| crystal | symmetry | functional | result |
|---|---|---|---|
| Li$_3$Rh$_2$ | P6$_3$/mmc | r2SCAN | volume of the conventional unit cell (10 atoms) 138.9 Å³ |
| otavite (CdCO$_3$) | - | PBEsol | unit-cell volume (hexagonal axes) 344.7 Å³; number of atoms in the cell 30 |
| Ge7C | Amm2 | PET-MAD-S 1.6 (machine-learned potential) | volume of the unit cell (16 atoms) 317.7 Å³; volume per atom 19.86 Å³ |
| YTiSe | P4/nmm | HSE06 | unit-cell volume 134.8 Å³; number of formula units Z 2; volume per atom 22.47 Å³ |
| Sc3Ga2AlN6 | C2/m | PET-MAD-S 1.6 (machine-learned potential) | unit cell volume 245.4 Å³; number of atoms in the cell 24; volume per atom 10.22 Å³ |
| Bi$_2$STeH$_2$ | P-3m1 | SevenNet-l3i5 (machine-learned potential) | volume of the conventional unit cell (Z = 1) 114.0 Å³ |
| TiGe2O6 | C2 | MACE-MPA-0+D3(BJ) (machine-learned potential) | cell volume (Z = 2) 275.3 Å³; volume per atom 15.30 Å³ |
| Sc$_2$VFe$_5$B$_2$ | P4/mbm | r2SCAN | unit cell volume (Z = 2) 237.8 Å³ |
| TiMoInC | P-6m2 | BLYP | unit cell volume 124.5 Å³; number of atoms in the cell 8; volume per atom 15.56 Å³ |
| PtPd$_3$Te$_8$ | P-3m1 | PET-OMat-S (machine-learned potential) | conventional cell volume (12 atoms) 306.7 Å³ |
| BaSrSn | Pnma | PBEsol | conventional cell volume (Z = 4) 475.4 Å³ |
| epsilon-Fe$_2$O$_3$ | - | r2SCAN+U | volume of the conventional unit cell 427.2 Å³; number of formula units Z 8; volume per atom 10.68 Å³ |
| C15 Au$_2$Pb | - | EAM (force field) | unit cell volume (Z = 8) 506.3 Å³ |
| MnGe$_4$ | Im-3m | r2SCAN | unit cell volume (Z = 2) 187.3 Å³ |
| LiIn2SbTe2 | I-4m2 | PBEsol | conventional cell volume (12 atoms) 396.5 Å³ |
| Y$_2$Pt$_4$CuP$_3$ | P-4m2 | r2SCAN | cell volume 169.0 Å³; number of atoms in the cell 10; volume per atom 16.90 Å³ |
| AlGaN2 | P-6m2 | LDA | unit cell volume (4 atoms) 59.20 Å³ |
| CsCu$_3$SSe | P3m1 | MS0 | unit-cell volume (6 atoms) 170.8 Å³ |
| NbTeS | P2/m | r2SCAN+D3(BJ) | cell volume V 138.5 Å³; number of formula units Z 2 |
| Ca$_7$SBr$_{12}$ | R-3 | r2SCAN+rVV10 | cell volume V (hexagonal axes, Z = 3) 1913 Å³; volume per atom 31.88 Å³ |
| In$_3$PAs$_2$ | P3m1 | PBE | unit cell volume (Z = 1) 174.0 Å³ |
| hcp Li | - | BLYP | unit cell volume 39.11 Å³; number of atoms in the cell 2; volume per atom 19.56 Å³ |
| In$_3$ScN$_4$ | P3m1 | MACE-MPA-0 (machine-learned potential) | unit cell volume 125.5 Å³; number of formula units Z 1 |
| Cs$_4$RbAgO$_2$Se | P4/mmm | r2SCAN | volume of the conventional unit cell 331.4 Å³; number of formula units Z 1; volume per atom 36.82 Å³ |
| In6PAs5 | P3m1 | GFN1-xTB (tight binding) | volume of the unit cell 334.2 Å³; number of atoms in the cell 12 |
| TiSi$_5$C$_6$ | R3 | LDA | cell volume (hexagonal axes) 380.7 Å³; number of formula units Z 3 |
| Mg$_2$ZnO$_3$ | P-3m1 | r2SCAN | cell volume V 56.64 Å³; number of formula units Z 1; volume per atom 9.440 Å³ |
| Ti$_2$NiB$_2$ | Cmmm | r2SCAN | unit cell volume (10 atoms) 104.6 Å³ |
| FeCoPdNi | P2/m | PBEsol | volume of the unit cell 47.59 Å³; number of formula units Z 1 |
| Al$_4$GeSe$_3$S | P1 | r2SCAN+rVV10 | unit-cell volume (9 atoms) 212.0 Å³; volume per atom 23.55 Å³ |
| MgMn2O4 | I41/amd | r2SCAN+U | unit cell volume 306.0 Å³; number of atoms in the cell 28 |
| Zr10ON10 | P3 | r2SCAN | unit cell volume (Z = 3) 778.7 Å³ |